Computed values

With r²SCAN, we obtain for Cu2AgMg in I4/mmm, #139 a cell volume V of 115.7 Å³ and a number of atoms in the cell of 8. Calculations on InB3P3Sb in P3m1, #156 with SevenNet-0 (machine-learned potential) yield a cell volume V (Z = 1) of 128.8 Å³. Calculations on N2SeS2O2 in C2/c, #15 with r²SCAN+D4 yield a cell volume V (Z = 4) of 498.4 Å³. With GGA-PBEsol, we obtain for t-VLaO4 a cell volume V (Z = 4) of 358.3 Å³. Calculations on AgGaTe2 in Ibam with r²SCAN+rVV10 yield a cell volume V (Z = 4) of 453.1 Å³. With PET-MAD-S 1.6+D3(BJ) (machine-learned potential), we obtain for Hf3ZrS4Se4 in Pm a cell volume V of 288.0 Å³, a number of formula units Z of 1 and a volume per atom of 24.00 Å³. Calculations on monoclinic NaSbS2 with r²SCAN+D4 yield a cell volume V (16 atoms) of 381.0 Å³. With Buckingham (force field), we obtain for TiO2(B) in C2/m a cell volume V of 286.5 Å³ and a number of atoms in the cell of 24. Calculations on cubic perovskite HfSrO3 with SevenNet-l3i5 (machine-learned potential) yield a cell volume V of 70.99 Å³ and a number of formula units Z of 1. Calculations on AlSc2N3 in P-3m1, #164 with GGA-PBEsol yield a cell volume V of 61.42 Å³ and a number of atoms in the cell of 6. With TPSS, we obtain for SrLiSn in P63/mmc a cell volume V (12 atoms) of 343.5 Å³ and a volume per atom of 28.63 Å³. With r²SCAN+U, we obtain for Cr3Tl2LiF12 in C2, #5 a cell volume V (36 atoms) of 534.6 Å³. With LDA, we obtain for fcc Co a cell volume V of 40.08 Å³ and a number of atoms in the cell of 4. With GGA-PBEsol, we obtain for Zn15Nd2Ge2 in R-3m, #166 a cell volume V (hexagonal axes, Z = 3) of 912.0 Å³. With r²SCAN+rVV10, we obtain for B6As in R-3m, #166 a cell volume V (hexagonal axes, Z = 6) of 386.0 Å³ and a volume per atom of 9.190 Å³. Calculations on Ti2O in Cmcm, #63 with r²SCAN yield a cell volume V (Z = 4) of 143.8 Å³. Calculations on PtEuAs2 in Cmcm, #63 with PET-OMat-S (machine-learned potential) yield a cell volume V of 348.2 Å³ and a number of formula units Z of 4. Calculations on t-ZrO2 with rigid-ion Morse (force field) (remark: doubtful) yield a cell volume V (Z = 2) of 66.04 Å³ and a volume per atom of 11.01 Å³. With r²SCAN, we obtain for Al4Ni2CoFe in P4/mmm, #123 a cell volume V (Z = 1) of 94.32 Å³. Calculations on InGaAl2P4 in I-42m with r²SCAN+rVV10 yield a cell volume V of 343.5 Å³ and a number of formula units Z of 2. Calculations on Hf2Y3RbO9 in P21, #4 with r²SCAN+rVV10 yield a cell volume V of 841.2 Å³ and a number of atoms in the cell of 60. With GGA-PBEsol, we obtain for Rb3CsTe2 in P-4m2, #115 a cell volume V of 310.3 Å³ and a number of formula units Z of 1. With r²SCAN+D4, we obtain for PSF3 in P21/c, #14 a cell volume V (Z = 4) of 362.6 Å³. With r²SCAN+SOC, we obtain for Cu2PtMg in P4/mmm, #123 a cell volume V (4 atoms) of 54.09 Å³. Calculations on ThGeSe in P4/nmm, #129 with r²SCAN+rVV10 yield a cell volume V (6 atoms) of 144.6 Å³. With r²SCAN, we obtain for K3Ni4Co2Te6 in Immm a cell volume V of 728.7 Å³, a number of formula units Z of 2 and a volume per atom of 24.29 Å³. With GGA-PBEsol, we obtain for InZn2La in Pmma, #51 a cell volume V (Z = 2) of 172.2 Å³. Calculations on Pd3TlO4 in Fm-3m, #225 with r²SCAN yield a cell volume V (Z = 8) of 890.2 Å³. Calculations on NbBaO2N in Pmc21, #26 with r²SCAN+rVV10 yield a cell volume V (10 atoms) of 142.1 Å³ and a volume per atom of 14.21 Å³. Calculations on Zr4CN3 in C2/m, #12 with GGA-PBEsol yield a cell volume V of 192.4 Å³ and a number of formula units Z of 2. Calculations on AlBNSb in Pmm2, #25 with rev-vdW-DF2 yield a cell volume V of 130.9 Å³ and a number of formula units Z of 2. Calculations on K2Tl2IrO6 in C2/m with r²SCAN yield a cell volume V (22 atoms) of 356.6 Å³ and a volume per atom of 16.21 Å³.